Computed values

- NaTlSn2F6 (space group R3): r2SCAN+rVV10 unit-cell volume (hexagonal axes) 572.7 Å³, number of atoms in the cell 30
- Be5B12 (space group R3m): r2SCANh cell volume V (hexagonal axes) 383.5 Å³, number of atoms in the cell 51
- Pd2HfIn (space group Fm-3m, #225): vdW-DF2 unit cell volume (Z = 4) 310.1 Å³, volume per atom 19.38 Å³
- MgPt2O4(OH)2 (space group P6_3/m, #176): r2SCAN conventional cell volume 1067 Å³, number of atoms in the cell 66